First-principles data

BaAs2F8 in C2/m / r²SCAN with spin–orbit coupling / valence spin splitting: 0.00 meV / valence spin splitting coefficient α: 0.00 eV Å / conduction spin splitting: 0.00 meV / conduction spin splitting coefficient α: 0.00 eV Å
W(110) on Al2O3(0001) (corundum structure) / r²SCAN+rVV10 with HSE06 band edges / electron barrier: 4.87 eV [experimental value: W on Al2O3: Schottky barrier for electrons 3.9 eV (film, STM hot-electron injection)]